With DFT (r2SCAN), we obtain for Ni₄TaP₂ (P4₂/mnm) a σ_abs/V for a small spherical nanoparticle in water at λ = 400–700 nm of 15 μm²/μm³ and a σ_abs/V for a small spherical nanoparticle in water at λ = 700–1350 nm of 6.1 μm²/μm³. With PET-OMat-S (machine-learned potential), we obtain for Hf replacing La (HfLa) (next to 4 La and 12 Pt) in Pt₈YLa₃ (Cm) (1 out of 9) a substitution energy of 1.41 eV. With DFT-PBEsol, we obtain for AlCu₄Pt₂ (R3m) (using the Ni₂Cu₄Al cell parameters) a calculated band gap of 0.00 eV. With DFT (r2SCAN), we obtain for Pb replacing In (PbIn) (site 1 of 2) in In₂BaO₄ (P2₁/m) (1 out of 8) a unit cell dimension a of 6.444 Å, a unit-cell parameter b of 4.374 Å, a lattice parameter c of 8.143 Å, an average nearest-neighbor distance at the 6-coordinate dopant site of 2.346 Å and a lattice volume change on a per-atom basis of 2.152 %. With DFT (r2SCAN), we obtain for NaAl4W3Re4O27 (Pc) a magnetic moment per atom of 0.00 Bohr magnetons per atom. Calculations on La₅Si₃ (I4/mcm) with PBE0 yield a unit cell dimension a of 8.021 Å and a lattice parameter c of 13.936 Å. Experiment gives it a = 7.95, c = 14.04 Å (Cr5B3 type). With r2SCAN+rVV10, we obtain for (SiO₂)₀.₅₇₁(B₂O₃)₀.₂₃₆(Al₂O₃)₀.₁₉₃ glass (remark: a learned potential made the glass) a volumetric mass density of 2.195 g cm⁻³, an elastic modulus of 57.398 GPa, an average cation CN of 3.727, an average bond length d_avg of 1.598 Å and an energy of formation from the elements of -2.853 eV per atom. Calculations on Np₃LiCs₂S₈ (P1) with r2SCAN+rVV10 yield a Bader volume averaged over Cs sites of 39.0 Å³, a Bader volume averaged over Li sites of 4.1 Å³, a Bader volume averaged over Np sites of 18.8 Å³ and a Bader volume averaged over S sites of 33.4 Å³.